{"compound": "orthorhombic Ta3Nb2B6", "space_group": "Cmmm, #65", "method": "r²SCAN", "optical absorption per unit volume of a small spherical particle in water between 400 and 700 nm [μm²/μm³]": 14, "optical absorption per unit volume of a small spherical particle in water between 700 and 1350 nm [μm²/μm³]": 5.2}
{"compound": "Rb2UO2F4", "space_group": "C2/m", "method": "r²SCAN", "ΔH_f [eV per atom]": -3.34}
{"compound": "rhombohedral V2GaC", "space_group": "R3m, #160", "method": "r²SCAN", "average interband ε₂ between 800 and 2500 nm": 24}
{"compound": "Cu2FeZr3S8", "space_group": "R-3m", "method": "r²SCAN", "Cu 3d electron count per atom (filled states)": 9.7, "occupied Cu 3d band center relative to the valence band maximum [eV]": -2.20, "Fe 3d electron count per atom (filled states)": 6.3, "occupied Fe 3d band center relative to the valence band maximum [eV]": -3.48, "Zr 4d electron count per atom (filled states)": 2.6, "S 3p electron count per atom (filled states)": 4.7}
{"compound": "monoclinic Li2AlO(BO3)", "space_group": "P21/c, #14", "system": "hole transport", "method": "HSE06 + SOC", "remark": "The holes are so heavy that they may hop rather than move in bands, which the calculation assumes", "thermoelectric power (TEP) at 600 K with doping of 1e+18 per cubic centimetre [uV/K]": 820, "thermoelectric power (TEP) at 600 K with doping of 1e+19 per cubic centimetre [uV/K]": 622, "thermoelectric power (TEP) at 600 K with doping of 1e+20 per cubic centimetre [uV/K]": 423, "thermoelectric power (TEP) at 600 K with doping of 1e+21 per cubic centimetre [uV/K]": 222}
{"compound": "rhombohedral Fe6C3N2", "space_group": "R-3m, #166", "method": "HSE06", "density of states within about 0.4 eV of the Fermi energy [states/eV per atom]": 0.259}
{"compound": "Sr4RhTaO8", "space_group": "Cmmm", "system": "electrons", "method": "HSE06 + SOC", "thermoelectric power (TEP) at 300 K with doping of 1e+18 per cubic centimetre [uV/K]": -511, "thermoelectric power (TEP) at 300 K with doping of 1e+19 per cubic centimetre [uV/K]": -313, "thermoelectric power (TEP) at 300 K with doping of 1e+20 per cubic centimetre [uV/K]": -119, "thermoelectric power (TEP) at 300 K with doping of 1e+21 per cubic centimetre [uV/K]": -24}
{"compound": "triclinic CaAs2P", "space_group": "P-1, #2", "method": "r²SCAN", "shear modulus G [GPa]": 27, "elastic modulus [GPa]": 68}
{"compound": "orthorhombic Mg4La2PtZn", "space_group": "Amm2, #38", "method": "AM05", "calculated E_g [eV]": 0.00}
{"compound": "triclinic C7H10N2O2", "space_group": "P-1, #2", "method": "r²SCAN+rVV10", "calculated E_g [eV]": 3.63}
{"compound": "tetragonal BiCu2AlSe4", "space_group": "I-42m, #121", "system": "hole transport", "method": "r²SCAN + SOC", "remark": "The undoped crystal's own electrons and holes change the coefficient by 10 μV/K or more up to 10¹⁹ per cm³ at 300 K, up to 10²⁰ at 600 K and up to 10²⁰ at 900 K, and the second set's often at heavier doping and lower temperature too. Those values hang on the gap, and on giving electrons and holes the same relaxation time. r2SCAN usually makes a gap too narrow. HSE06 gives these bands a gap of 0.38 eV", "peak thermoelectric power factor per relaxation time at 300 K [×10¹⁰ W/(m K² s)]": 17, "peak thermoelectric power factor per relaxation time at 600 K [×10¹⁰ W/(m K² s)]": 36, "peak thermoelectric power factor per relaxation time at 900 K [×10¹⁰ W/(m K² s)]": 44}
{"compound": "monoclinic Na2Mn(SeO4)2·2H2O", "space_group": "P21/c, #14", "method": "r²SCAN+U", "O 2p electron count per atom (filled states)": 5.0, "occupied O 2p band center relative to the valence band maximum [eV]": -3.72}